Simulation summary

[hybrid DFT (HSE06)] V5Mo (P-3m1): volume of the unit cell (6 atoms) = 80.36 Å³
[DFT-PBEsol] BiAsTa2O8 (P-1): volume of the unit cell (Z = 2) = 317.1 Å³, volume per atom = 13.21 Å³
[r2SCAN+rVV10] La2BiS5 (Pbam): volume of the unit cell (Z = 2) = 373.3 Å³
[DFT-PBE] orthorhombic ZnGeN2 (Pna2_1): volume of the unit cell (16 atoms) = 187.9 Å³
[DFT-PBE] MgCdHf2O6 (R3): volume of the unit cell (hexagonal axes) = 377.8 Å³, number of formula units Z = 3, volume per atom = 12.59 Å³
[DFT (r2SCAN)] SrIr6Sb4 (P-6m2): volume of the unit cell (Z = 1) = 205.1 Å³
[DFT (r2SCAN)] NaNO3 (Cmcm): volume of the unit cell = 301.4 Å³, number of formula units Z = 4
[DFT (r2SCAN)] LaNi3Au2 (P6/mmm): volume of the unit cell (Z = 1) = 101.3 Å³
[BEEF-vdW] LuInSe2 (Cm): volume of the unit cell = 232.0 Å³, number of formula units Z = 2
[hybrid DFT (HSE06)] Pb5Si3 (Amm2): volume of the unit cell (Z = 2) = 515.1 Å³
[r2SCAN+rVV10] Bi2In2Se3 (R-3m): volume of the unit cell (hexagonal axes) = 589.5 Å³, number of atoms in the cell = 21, volume per atom = 28.07 Å³
[DFT (r2SCAN)] SrNi5 (P-3): volume of the unit cell = 318.8 Å³, number of formula units Z = 3
[HSEsol] Bi17Sc6SbO36 (P1): volume of the unit cell = 940.2 Å³, number of atoms in the cell = 60
[PBE+U] CuFeZr2F11 (C2/m): volume of the unit cell (Z = 2) = 443.7 Å³
[DFT (r2SCAN)] paraelectric LiNbO3 (R-3c): volume of the unit cell (hexagonal axes, 30 atoms) = 318.7 Å³
[r2SCAN+rVV10] MgAlPO (P2): volume of the unit cell (80 atoms) = 1230 Å³
[MS2] NaCl-type LiH: volume of the unit cell = 63.23 Å³, number of atoms in the cell = 8, volume per atom = 7.903 Å³
[DFT (r2SCAN)] Au6Zn12Ga (R-3): volume of the unit cell (hexagonal axes, Z = 3) = 912.0 Å³, volume per atom = 16.00 Å³
[PET-MAD-S 1.6 (machine-learned potential)] LuWN3 (P2_1/m): volume of the unit cell = 146.2 Å³, number of formula units Z = 2
[DFT (r2SCAN)] K2NaH2Cl (P4/mmm): volume of the unit cell = 127.3 Å³, number of atoms in the cell = 6
[DFT (r2SCAN)] fcc Cu: volume of the unit cell = 45.76 Å³, number of atoms in the cell = 4
[MS0] BaCdBiBr (R-3m): volume of the unit cell (hexagonal axes, Z = 6) = 870.3 Å³
[hybrid DFT (HSE06)] Mg4Al (I4/m): volume of the unit cell (Z = 2) = 214.1 Å³
[HSEsol] KAuTe2 (C2/m): volume of the unit cell (8 atoms) = 283.1 Å³, volume per atom = 35.39 Å³
[r2SCAN+rVV10] petedunnite (CaZnSi2O6) (C2/c): volume of the unit cell (Z = 4) = 438.8 Å³
[vdW-DF-C09] SiSe2 (P-3m1): volume of the unit cell (Z = 1) = 64.04 Å³
[r2SCAN+rVV10] Ba2Bi3Sb2 (C2/m): volume of the unit cell = 505.3 Å³, number of atoms in the cell = 14, volume per atom = 36.09 Å³
[r2SCAN+U] KFeTi3O8 (Cm): volume of the unit cell = 306.0 Å³, number of formula units Z = 2
[PET-OMat-S (machine-learned potential)] Ag2ZnGeTe4 (I-4): volume of the unit cell = 504.1 Å³, number of formula units Z = 2
[r2SCAN+U+rVV10] RbCuMnBr6 (C2): volume of the unit cell (Z = 2) = 582.5 Å³
[AM05] Li4Cu (I4/mmm): volume of the unit cell = 162.6 Å³, number of formula units Z = 2, volume per atom = 16.26 Å³
[DFT (r2SCAN)] Hf3Ru (Pm-3n): volume of the unit cell (Z = 2) = 152.9 Å³